Task: estimate the AMSET (on r²SCAN's bands) result for LiGaAl2As2Se2 (P-4m2) (light: 520, lifetime: 1, gap: HSE06, bands: semilocal).
Answer: electron mobility in the cell 435.6 cm²/Vs and hole mobility μp in the solar cell 58.7 cm²/Vs